{"formula": "CH4N2S", "sg": "Pmc21", "xc": "r2SCAN+rVV10", "cell volume V (Z = 4) [Å³]": 335.0}
{"formula": "CuAl5", "sg": "P4/mmm, no. 123", "xc": "DFT-PBE", "cell volume V (Z = 1) [Å³]": 93.23}
{"formula": "LiZnVO4 (lithium zinc vanadate)", "sg": "R-3, no. 148", "xc": "r2SCAN+U", "cell volume V (hexagonal axes, 126 atoms) [Å³]": 1634}
{"formula": "In2N", "sg": "P63mc", "xc": "DFT-PBEsol", "cell volume V (6 atoms) [Å³]": 102.2, "volume per atom [Å³]": 17.03}
{"formula": "cubic PbTiO3", "sg": "Pm-3m", "xc": "optB88-vdW", "cell volume V (Z = 1) [Å³]": 62.90}
{"formula": "β-beryllium iodide", "xc": "B3LYP", "remark": "it relaxed far from the starting structure", "cell volume V (96 atoms) [Å³]": 4022, "volume per atom [Å³]": 41.90}
{"formula": "VPd2Cu", "sg": "Cmmm, no. 65", "xc": "DFT-PBEsol", "cell volume V (8 atoms) [Å³]": 106.7, "volume per atom [Å³]": 13.33}
{"formula": "KAu (potassium auride)", "sg": "Fm-3m, no. 225", "xc": "DFT (r2SCAN)", "cell volume V [Å³]": 295.0, "number of formula units Z": 4, "volume per atom [Å³]": 36.87}
{"formula": "SrCaMnO4", "sg": "I4mm, no. 107", "xc": "r2SCAN+U", "cell volume V (14 atoms) [Å³]": 170.4}
{"formula": "Ba3SnAs4", "sg": "Pnma", "xc": "r2SCAN+rVV10", "cell volume V [Å³]": 1016, "number of atoms in the cell": 32, "volume per atom [Å³]": 31.74}
{"formula": "Y2SnC", "sg": "R-3m", "xc": "DFT (r2SCAN)", "cell volume V (hexagonal axes, Z = 3) [Å³]": 269.6}
{"formula": "MgLaIr2Ge2", "sg": "P-3m1, no. 164", "xc": "DFT-PBEsol", "cell volume V [Å³]": 110.6, "number of atoms in the cell": 6}
{"formula": "rutile MnF2", "sg": "P42/mnm", "xc": "DFT-PBEsol", "cell volume V [Å³]": 79.34, "number of formula units Z": 2}
{"formula": "CaMgSe2", "sg": "P4/mmm, no. 123", "xc": "DFT-PBEsol", "cell volume V [Å³]": 91.60, "number of formula units Z": 1}
{"formula": "zincblende lithium bromide", "xc": "DFT (LDA)", "cell volume V (8 atoms) [Å³]": 188.4}
{"formula": "Ge2PN3", "sg": "P2_1, no. 4", "xc": "DFT-PBEsol", "cell volume V (Z = 2) [Å³]": 143.5, "volume per atom [Å³]": 11.96}
{"formula": "HfTi2O6", "sg": "C2/m", "xc": "r2SCAN+U", "cell volume V [Å³]": 207.4, "number of formula units Z": 2, "volume per atom [Å³]": 11.52}
{"formula": "KNbO2", "sg": "P-6m2, no. 187", "xc": "DFT (r2SCAN)", "cell volume V [Å³]": 50.44, "number of formula units Z": 1, "volume per atom [Å³]": 12.61}
{"formula": "IrNi3", "sg": "Pmm2, no. 25", "xc": "DFT-PBEsol", "cell volume V (Z = 1) [Å³]": 46.02}
{"formula": "SrGe5Te6", "sg": "C2/m", "xc": "DFT-PBEsol", "cell volume V [Å³]": 663.0, "number of formula units Z": 2, "volume per atom [Å³]": 27.63}
{"formula": "Gd2Lu2ScH5O5", "sg": "I-4m2, no. 119", "xc": "hybrid DFT (HSE06)", "cell volume V [Å³]": 349.8, "number of formula units Z": 2}
{"formula": "Mg3CdSn2O8", "sg": "Pm, no. 6", "xc": "DFT-PBEsol", "cell volume V [Å³]": 162.7, "number of formula units Z": 1}
{"formula": "BaAu2In", "sg": "P6_3/mmc, no. 194", "xc": "DFT (r2SCAN)", "cell volume V (Z = 2) [Å³]": 222.4, "volume per atom [Å³]": 27.80}
{"formula": "Sb4Te2Se", "sg": "R-3m, no. 166", "xc": "r2SCAN+rVV10", "cell volume V (hexagonal axes) [Å³]": 1304, "number of atoms in the cell": 42}
{"formula": "LaAlBr6", "sg": "Fm-3m", "xc": "PET-MAD-S 1.6 (machine-learned potential)", "cell volume V (32 atoms) [Å³]": 1273, "volume per atom [Å³]": 39.79}
{"formula": "ordered SrHf0.5Ti0.5O3", "sg": "I4/m, no. 87", "xc": "DFT-PBE", "cell volume V [Å³]": 261.1, "number of atoms in the cell": 20, "volume per atom [Å³]": 13.05}
{"formula": "Sc6InB2Sb", "sg": "P4/mmm, no. 123", "xc": "DFT-PBEsol", "cell volume V [Å³]": 195.1, "number of formula units Z": 1, "volume per atom [Å³]": 19.51}
{"formula": "LaYGa2Si2", "sg": "P-3m1, no. 164", "xc": "PET-OMat-S (machine-learned potential)", "cell volume V (Z = 1) [Å³]": 128.3, "volume per atom [Å³]": 21.38}
{"formula": "fluorite-type PtSn2", "xc": "PET-MAD-S 1.6 (machine-learned potential)", "cell volume V [Å³]": 272.0, "number of formula units Z": 4, "volume per atom [Å³]": 22.67}
{"formula": "V3Co2NiSi3", "sg": "P3m1, no. 156", "xc": "PET-OMat-S (machine-learned potential)", "cell volume V [Å³]": 121.9, "number of atoms in the cell": 9, "volume per atom [Å³]": 13.55}
{"formula": "LiNiAl2", "sg": "Fm-3m, no. 225", "xc": "optB88-vdW", "cell volume V [Å³]": 203.6, "number of formula units Z": 4}
{"formula": "CuMn2O4 (copper manganite)", "sg": "C2/m, no. 12", "xc": "DFT (r2SCAN)", "cell volume V [Å³]": 286.4, "number of atoms in the cell": 28}